Calculations on Cu3HfTa3O12 (P2/c) with r2SCAN yield a volume of the unit cell of 435.9 Å³ and a number of formula units Z of 2.